Compound, Symmetry, Functional, Remark, Magnetic moment [μB per formula unit]
MnSnAl, P42/mmc, HSE12s, another spin order may be lower, 3.98